Simulation summary

Crystal  Space group  Case  Method  Remark  Result
CsTlCl4  P21/c  -  r2SCAN+rVV10  -  cesium electric field gradient (Vzz) 1.84 ×10²¹ V/m²; quadrupole asymmetry parameter for cesium 0.96; absolute value of eQV_zz/h at the cesium nucleus 0.153 MHz; highest Cs NQR frequency 0.029 MHz; thallium electric field gradient (Vzz) -11.2 ×10²¹ V/m²; quadrupole asymmetry parameter for thallium 0.28
melt-quenched amorphous WTa (atomic ratio W:Ta = 79:21)  -  -  r2SCAN  a learned potential made the glass; some cells are partly ordered; not converged  Seebeck coefficient S at room temperature 0.5 μV/K
V-W-Pd compound V₂WPd  Cmmm, orthorhombic  -  r2SCAN  -  ε″ (interband, 3 eV) 20; ε″ (interband, 5 eV) 12
Co-Ni-Pd compound Co₃Ni₂Pd  C2/m, monoclinic  -  r2SCAN  -  mean atoms-in-molecules (AIM) basin volume for Co 10.7 Å3; mean atoms-in-molecules (AIM) basin volume for Ni 11.0 Å3; mean atoms-in-molecules (AIM) basin volume for Pd 14.9 Å3
Zr-Co-Ga compound ZrCoGa₅  P4/mmm, tetragonal  -  r2SCAN  -  ρλ along the worst axis 29.6 ×10⁻¹⁶ Ω m²
Ba₂AlUS₆ (barium aluminum uranium sulfide)  Fm3̄m, cubic  -  r2SCAN  -  convex hull distance ΔE_hull 31 meV atom⁻¹; cohesive energy (E_coh) 4.99 eV/atom; density 4.96 g cm⁻³; heat of formation with spin-orbit effects included -1.909 eV/atom
Rb₃Ce₃TiTe₈ (rubidium cerium titanium telluride)  R3̄m, rhombohedral  -  r2SCAN+rVV10  -  absolute value of eQV_zz/h at the titanium nucleus 2.51 MHz; highest Ti NQR frequency 0.537 MHz
Ir-Sn compound Ir₃Sn₇  Im3̄m, cubic  at 600 K  r2SCAN  -  upper cut-off frequency enclosing 50% of the integrated spectral thermal conductivity κ(ω) 45 cm^-1; upper cut-off frequency enclosing 90% of the integrated spectral thermal conductivity κ(ω) 109 cm^-1
C10H9F2N3O  P-1  -  r2SCAN+rVV10  -  hole mass mh at 7° off the b-axis 12 mₑ; mh* (11° from a) 16 mₑ
Sr-Pt-Al compound SrPt₂Al₅  Immm, orthorhombic  -  r2SCAN  -  mean atoms-in-molecules (AIM) basin volume for Sr 18.9 Å3; mean atoms-in-molecules (AIM) basin volume for Pt 39.2 Å3; mean atoms-in-molecules (AIM) basin volume for Al 11.0 Å3
Ca2Ni4Ge3Si  P-4m2  -  r2SCAN  -  free-carrier plasma frequency 5.01 eV; √⟨v_F²⟩ 5.55 ×10⁵ m/s; ρ0λ product 11.2 ×10⁻¹⁶ Ω m²; lowest plasma frequency ωp 3.75 eV; Drude plasma energy (maximum over directions) 5.53 eV; figure of merit ρλ along the optimal transport axis 8.68 ×10⁻¹⁶ Ω m²
Cs₃AlP₂ (cesium aluminum phosphide)  P2₁/c, monoclinic  -  r2SCAN+rVV10 shifted to the HSE06 gap  -  refractive index at 589 nm in a direction 8° from the a axis 2.40; b-axis refractive index at 589 nm 2.73; 589 nm index of refraction with vibration direction nearly normal to (001) 2.84
Pb₂AsI  R3̄m, rhombohedral  -  r2SCAN+rVV10  -  density of states at the Fermi level 0.033 per eV per atom
C₈H₇NS  P2₁, monoclinic  -  r2SCAN+rVV10  -  average C Bader charge 0.03 e; average H Bader charge 0.07 e; average N Bader charge -1.28 e; average S Bader charge 0.50 e
SrInP  P3m1  neutral P vacancy, 27-atom cell  r2SCAN  doubtful  total spin moment per cell 0.250 Bohr magnetons; maximum local spin moment 0.012 Bohr magnetons
Hf-Ti-Zn-Al compound HfTi₂Zn₂Al₂  C2/m, monoclinic  +2.25% biaxial strain in the (001) plane  r2SCAN  -  theoretical bandgap 0.0 eV
BaMg2As2  I4/mmm  -  r2SCAN+rVV10  -  convex hull distance ΔE_hull 30 meV atom⁻¹; cohesive energy (E_coh) 3.52 eV/atom; density 4.37 g cm⁻³
CuCrHfS4  Imma  -  r2SCAN  -  √⟨u²⟩ per Cartesian component for Cu at 298 K 0.102 Å; √⟨u²⟩ per Cartesian component for Cr at 298 K 0.078 Å; √⟨u²⟩ per Cartesian component for Hf at 298 K 0.091 Å; √⟨u²⟩ per Cartesian component for S at 298 K 0.082 Å
Po2Bi2S  -  sheet, two layers, turned 180°, Po over Po  r2SCAN+D3(BJ)  -  interlayer binding energy of the bilayer 0.225 J/m²
HfTiMnRh  P4mm  -  PBEsol  -  lowest optical phonon frequency at Γ (imaginary shown as negative) 112.8 cm^-1
Ti-W-Sn compound TiWSn₂  P3̄m1, trigonal  -  r2SCAN  -  density 8.09 g cm⁻³; E_hull (compound itself excluded from the hull) 105 meV atom⁻¹; D(EF) 0.30 per eV per atom
Mn-Pd-Pt compound MnPd₄Pt  Cmmm, orthorhombic  -  r2SCAN  -  unscreened free-electron (Drude) plasma energy 5.35 eV; minimum unscreened plasma energy over polarizations 5.14 eV; first (lowest) plasmon energy 23.38 eV; plasmonic quality factor −ε1/ε2 at 633 nm 0.49; solar absorptance αs (opaque) 32 %; daylight transmittance of a 10 nm film 21 %
Cd2SeTe  P3m1  +3% shear strain between [0001] and [11-20]  HSE06  -  theoretical Eg^dir 1.030 eV; strain-induced change in total energy 1.157 meV atom⁻¹; τ 0.384 GPa
ScPS₄  P1̄, triclinic  two-dimensional (2D) nanosheet, 1 layer  r2SCAN+D3(BJ)  -  reciprocal of the direction-averaged inverse hole effective mass 1.779 mₑ
YGaGe (yttrium gallium germanide)  I4₁md, tetragonal  -  r2SCAN  -  real part of the relative permittivity at 633 nm -1.6; ε2 at 633 nm 22
CaNiSn  Pnma  -  r2SCAN  -  color coordinate L* 72; a* -5; b* coordinate in CIELAB colour space -3; chroma in the CIE L*a*b* colour space 6
Ta₅GaSi₂ (tantalum gallium silicide)  I4/mcm, tetragonal  -  r2SCAN  -  electron occupation of the 3p subshell per silicon atom 2.9; EF-referenced center of mass of the occupied Si 3p partial DOS -4.39 eV
W-Co-Al compound W₃Co₂Al₃  P6̄2m, hexagonal  -  PBEsol+DMFT  -  largest long-lived d-shell local moment in the paramagnetic state 0.149 Bohr magnetons; instantaneous d-shell moment (maximum over sites) 1.460 Bohr magnetons; effective mass enhancement 1.129
L12 PdAu₃  Pm3̄m, cubic  -  r2SCAN  -  closest Pd–Au contact distance 2.88 Å
V-Ru compound VRu  -  (110)-oriented film, about 8 Å thick, with Cu for the outermost Ru  PBEsol+DMFT  -  theoretical bandgap 0.0 eV
RbGdW₂O₈ (rubidium gadolinium tungsten oxide)  C2/c, monoclinic  -  r2SCAN+U  the magnetic order is undecided  maximum local moment m_max 6.87 Bohr magnetons; magnetization 0.00 T; energy of the lowest non-ferromagnetic order relative to the ferromagnetic state 0.0 meV per magnetic atom
GdHCl2  P63/mmc  -  HSE06  -  theoretical minimum direct energy gap 5.34 eV